Calculated properties

A neutral Ta vacancy in M'-YTaO4 in P2/c (Ta-rich) was studied in DFT (r2SCAN), where its formation energy without structural relaxation equals 19.09 eV and its ΔM$_{tot}$ equals 1 μB. A neutral O vacancy (VO) in tetragonal perovskite strontium chromite (1c position, (x, y, z) = (0.5, 0.5, 0), oxygen-rich environment) was studied in r²SCAN+U (remark: Another defect let the crystal relax to a form that is 9 meV per atom lower, so the crystal may be unstable, though in a metal so small a gain may come from the sampling of k-points), where its formation energy without structural relaxation equals 3.65 eV and its ΔM$_{tot}$ equals 0.0 μB. A neutral Te vacancy in rock-salt YTe in Fm-3m (Te-rich) was studied in r²SCAN+rVV10, where its formation energy without structural relaxation equals 4.08 eV. Within DFT (r2SCAN), a neutral Mg vacancy (VMg) in Mg$_3$N$_2$ (magnesium nitride) in Ia-3, no. 206 (at the Mg-rich extreme) is found to have a formation energy without structural relaxation of 6.24 eV and a ΔM$_{tot}$ of 2 μB. A neutral Sr vacancy (VSr) in SrNi$_2$P$_2$ in I4/mmm, no. 139 (at the Sr-rich extreme) was studied in DFT (r2SCAN), where its formation energy without structural relaxation equals 3.53 eV and its ΔM$_{tot}$ equals 0.0 μB. Within DFT (r2SCAN), a neutral Pt vacancy (VPt) in CaLaPt in F-43m, no. 216 (at the Pt-rich extreme) is found to have a formation energy without structural relaxation of 3.51 eV and a ΔM$_{tot}$ of 0.0 μB. Within DFT (r2SCAN), a neutral Zr vacancy (VZr) in Zr$_5$AgPb$_3$ in P6$_3$/mcm, no. 193 (6g position, fractional coordinates 0.28, 0, 0.25, Zr-rich chemical potential) is found to have a formation energy without structural relaxation of 1.95 eV and a ΔM$_{tot}$ of 0.2 μB. A neutral Ba vacancy (VBa) in Ba$_2$Cr$_3$As$_2$O$_2$ in I4/mmm, no. 139 (at the Ba-rich extreme) was studied in DFT (r2SCAN), where its formation energy without structural relaxation equals 5.27 eV. A neutral Ga vacancy (VGa) in YNiGa$_4$ in Cmcm, no. 63 (4c position, (x, y, z) = (0, 0.57, 0.25), gallium-rich environment) was studied in DFT (r2SCAN), where its formation energy without structural relaxation equals 1.02 eV and its ΔM$_{tot}$ equals 0.0 μB. A neutral Hf vacancy (VHf) in Hf$_2$Al$_3$ in Fdd2, no. 43 (at the Hf-rich extreme) was studied in DFT (r2SCAN), where its formation energy without structural relaxation equals 3.72 eV. A neutral O vacancy in CaAlTaO5 in C2/c (site 8f at 0.19 0.44 0.91, O-rich) was studied in DFT (r2SCAN), where its formation energy without structural relaxation equals 6.92 eV and its ΔM$_{tot}$ equals 0.0 μB. Within DFT (r2SCAN), a neutral Ge vacancy in Er4Rh7Ge6 in Im-3m (Ge-rich) is found to have a formation energy without structural relaxation of 3.08 eV and a ΔM$_{tot}$ (excluding 4f moments) of 0.0 μB. Within DFT (r2SCAN), a neutral Ca vacancy (VCa) in gittinsite (CaZrSi$_2$O$_7$) (at the Ca-rich extreme) is found to have a formation energy without structural relaxation of 12.19 eV and a ΔM$_{tot}$ of 2 μB. A neutral O vacancy (VO) in kappa-gallium oxide in Pna2$_1$, no. 33 (Wyckoff 4a, (x, y, z) = (0.02, 0.17, 0.14), O-rich chemical potentials) was studied in DFT (r2SCAN), where its formation energy without structural relaxation equals 5.11 eV and its ΔM$_{tot}$ equals 0.0 μB. Within DFT (r2SCAN), a neutral Ga vacancy in CuAu-ordered GaAlN2 in P-4m2 (Ga-rich) is found to have a formation energy without structural relaxation of 7.95 eV and a ΔM$_{tot}$ of 3 μB. Within DFT (r2SCAN), a neutral F vacancy (VF) in TlScF$_4$ in C2/c, no. 15 (8f (0.11, 0.38, 0.93), under fluorine-rich growth conditions) is found to have a formation energy without structural relaxation of 6.06 eV and a ΔM$_{tot}$ of 1 μB.